1. Ti3RuTe6 (R-3, #148): r2SCAN (remark: metallic, and in good metals electrons carry most of the heat) bulk over shear modulus 1.31, longitudinal sound speed 4.04 km/s, transverse sound speed 2.49 km/s, mean sound speed 2.74 km/s, Debye temperature 282 K, minimum lattice thermal conductivity 0.60 W/(m K)
2. CaFeInO4 (Cmcm, #63): r2SCAN+U bulk over shear modulus 3.52, longitudinal sound speed 5.63 km/s, transverse sound speed 2.55 km/s, mean sound speed 2.88 km/s, Debye temperature 355 K, minimum lattice thermal conductivity 1.0 W/(m K)
3. La4Ag3Zn2 (P-3m1, #164): r2SCAN (remark: metallic, and in good metals electrons carry most of the heat) bulk over shear modulus 3.20, longitudinal sound speed 3.26 km/s, transverse sound speed 1.53 km/s, mean sound speed 1.72 km/s, Debye temperature 174 K, minimum lattice thermal conductivity 0.41 W/(m K)
4. TiFeRuGa (I-4m2): r2SCAN (remark: metallic, and in good metals electrons carry most of the heat) bulk over shear modulus 1.90, longitudinal sound speed 5.97 km/s, transverse sound speed 3.32 km/s, mean sound speed 3.70 km/s, Debye temperature 463 K, minimum lattice thermal conductivity 1.2 W/(m K)
5. ZrCoCuAl (F-43m, #216): r2SCAN (remark: metallic, and in good metals electrons carry most of the heat) bulk over shear modulus 2.02, longitudinal sound speed 5.85 km/s, transverse sound speed 3.19 km/s, mean sound speed 3.56 km/s, Debye temperature 433 K, minimum lattice thermal conductivity 1.1 W/(m K)
6. HfV6Sn6 (P6/mmm, #191): r2SCAN (remark: metallic, and in good metals electrons carry most of the heat) bulk over shear modulus 1.33, longitudinal sound speed 5.20 km/s, transverse sound speed 3.19 km/s, mean sound speed 3.52 km/s, Debye temperature 398 K, minimum lattice thermal conductivity 0.93 W/(m K)
7. ordered LaSb0.8P0.2 (I4/mmm, #139): r2SCAN+rVV10 (remark: metallic, and in good metals electrons carry most of the heat) bulk over shear modulus 1.69, longitudinal sound speed 4.21 km/s, transverse sound speed 2.42 km/s, mean sound speed 2.69 km/s, Debye temperature 248 K, minimum lattice thermal conductivity 0.49 W/(m K)
8. SrAg2TeSe (P3m1): r2SCAN+rVV10 bulk over shear modulus 4.45, longitudinal sound speed 3.21 km/s, transverse sound speed 1.33 km/s, mean sound speed 1.51 km/s, Debye temperature 151 K, minimum lattice thermal conductivity 0.37 W/(m K)